Within rigid-ion Morse (force field), TiSrO3 in No. 99 (remark: doubtful) is found to have a unit cell volume of 60.36 Å³ and a number of atoms in the cell of 5.
Within PET-OMAD-S (machine-learned potential), GaLi2Ca in No. 225 is found to have a volume of the unit cell (Z = 4) of 307.5 Å³.
Hf2ScKO6 in No. 38 was studied in GGA-PBEsol, where its volume of the conventional unit cell (20 atoms) equals 270.8 Å³.
AgAu2Pt2Pd in No. 38 was studied in EAM (force field), where its volume of the unit cell (12 atoms) equals 190.1 Å³ and its volume per atom equals 15.84 Å³.
Zn3Au4Mn in No. 139 was studied in MACE-MPA-0 (machine-learned potential), where its conventional cell volume equals 261.1 Å³ and its number of atoms in the cell equals 16.
Within r²SCAN, Ga8NiSc2 in No. 123 is found to have a unit-cell volume (Z = 1) of 178.9 Å³.
Within HSE03, MoZr3C4 in No. 166 is found to have a cell volume V (hexagonal axes, Z = 3) of 290.0 Å³ and a volume per atom of 12.08 Å³.
In2Pd5 in No. 66 was studied in r2SCAN+rVV10, where its volume of the unit cell equals 461.8 Å³ and its number of formula units Z equals 4.
Zn2GaFe3 in No. 191 was studied in r²SCAN (remark: not the ground state), where its volume of the unit cell (6 atoms) equals 91.71 Å³.
Ca2AsPS6 in No. 146 was studied in rVV10, where its unit cell volume (hexagonal axes, 30 atoms) equals 733.6 Å³.
Within r2SCAN+rVV10, zinc-blende MnO is found to have a cell volume V (Z = 4) of 107.5 Å³.
NbKTe2 in No. 194 was studied in BEEF-vdW, where its volume of the conventional unit cell equals 233.0 Å³ and its number of formula units Z equals 2.
HfTa2C3 in Cmmm was studied in GGA-PBEsol, where its unit-cell volume equals 271.7 Å³, its number of atoms in the cell equals 24 and its volume per atom equals 11.32 Å³.
RhCr in No. 166 was studied in GGA-PBEsol (remark: not the ground state; doubtful), where its unit cell volume (hexagonal axes, Z = 3) equals 75.32 Å³ and its volume per atom equals 12.55 Å³.
Within r²SCAN, SrBF6H in No. 3 is found to have a cell volume of 111.8 Å³ and a number of formula units Z of 1.
Li6SiWSe8 in No. 111 was studied in PET-OMAD-S (machine-learned potential), where its cell volume V (16 atoms) equals 469.0 Å³.
Within GGA-PBEsol, beta-cristobalite-type GeO2 in I-42d (remark: doubtful: two programs disagree under PBEsol) is found to have a unit-cell volume of 193.4 Å³ and a number of atoms in the cell of 12.
Within PET-MAD-S 1.6 (machine-learned potential), Al3AgSb2Te2 in No. 115 is found to have a unit cell volume (Z = 1) of 241.5 Å³.
Ag5LaBa2Se6 in No. 12 was studied in GGA-PBEsol, where its conventional cell volume (28 atoms) equals 708.2 Å³.
Within r²SCAN, V5SiC2 in No. 63 is found to have a conventional cell volume (32 atoms) of 358.1 Å³ and a volume per atom of 11.19 Å³.
Within r²SCAN, Heusler Ni2HfAl in Fm-3m is found to have a conventional cell volume (16 atoms) of 220.6 Å³.
Within r²SCAN, HgMg2PbTe4 in No. 10 is found to have a unit cell volume of 235.4 Å³, a number of formula units Z of 1 and a volume per atom of 29.43 Å³.
Within vdW-DF2, Sn4Ge5Si5 in R3m is found to have a conventional cell volume (hexagonal axes) of 1181 Å³, a number of atoms in the cell of 42 and a volume per atom of 28.12 Å³.
Within r2SCAN+rVV10, Ba2OI2 in No. 72 is found to have a volume of the unit cell of 708.8 Å³, a number of atoms in the cell of 20 and a volume per atom of 35.44 Å³.